First-principles data

Zr5N6 in C2/m; PBEsol; net magnetic moment 0.00 μB per formula unit
CsSr2Br4Cl in I4/mcm; r2SCAN+rVV10; magnetic moment 0.00 μB per formula unit
MnVSe in F-43m; PBE; magnetic moment per formula unit 0.00 μB
NdZn2Al2 in I4/mmm; r2SCAN (remark: 4f moments left out); net magnetic moment 0.00 μB per formula unit
γ-In2Se3; HSE06+D3; magnetic moment 0.00 μB/formula unit
MnGa in Cmcm; PBEsol+SOC (remark: another spin order may be lower); magnetic moment 2.83 μB/formula unit
Sr2NiZnN in P4/mmm; r2SCAN; total magnetic moment per formula unit 0.00 μB
Ti15CrSi16 in Cm; r2SCAN; magnetic moment 0.00 μB/formula unit
Li2CuO2 in Immm; PBE; total spin moment per formula unit 0.00 μB
Rb3I2 in R-3m; rev-vdW-DF2; magnetic moment per formula unit 0.00 μB
LiCuGe3Te4 in R3m; r2SCAN+D4; total magnetic moment 0.00 μB/formula unit
Sr2MnO3 in Immm; HSE06; magnetic moment 3.75 μB per formula unit
ScNi3Ru3P4 in Amm2; PBEsol; total spin moment 0.00 μB/formula unit
K2Zn(NH2)4 in P21/c; r2SCAN; net magnetic moment 0.00 μB per formula unit
Zr3GeN in Cmcm; r2SCAN; magnetic moment per formula unit 0.00 μB
Y4InN5 in P2/m; r2SCAN; total magnetic moment 0.00 μB/formula unit
Sc8PtAl2 in Immm; r2SCAN; net magnetic moment 0.00 μB/formula unit
EuY2S4 in I-42d; PBE+U; net moment per formula unit 7.0 μB
Cr3O8 in C2/m; r2SCAN+U+rVV10; magnetic moment 0.00 μB/formula unit
Cr2HfCN2 in I4/mmm; SCAN (remark: not the ground state); net moment 5.78 μB/formula unit
CaC2As2 in R3m; r2SCAN; total magnetic moment 0.00 μB per formula unit
Mg2Zn5Te7 in I-4m2; r2SCAN; net magnetic moment 0.00 μB per formula unit
Cs2BrCl in P4/mmm; r2SCAN+rVV10; net magnetic moment 0.00 μB per formula unit
MnSb2Se4 in C2/m; r2SCAN+rVV10; net moment per formula unit 0.00 μB
BaDy2CuO5 in Pnma; LDA (remark: in its own antiferromagnetic order; 4f moments left out); net magnetic moment 0.00 μB/formula unit
CoSi2 in P6/mmm; PBE (remark: doubtful); magnetic moment per formula unit 0.09 μB
Co2FeAl in Fm-3m; PBEsol; total magnetic moment 4.92 μB/formula unit
Ti2Nb3Co4CuSi5 in I-4m2; r2SCAN; magnetic moment per formula unit 0.00 μB
BaCuMnSe3 in P21/m; SOGGA; total magnetic moment 3.99 μB/formula unit
Ca2Ni2Al in C2/c; r2SCAN; magnetic moment per formula unit 0.00 μB
MgYCo4 in F-43m; HSE06; net moment per formula unit 5.95 μB
Cs3ZnVSe5 in C2/m; r2SCAN+rVV10; magnetic moment 0.00 μB per formula unit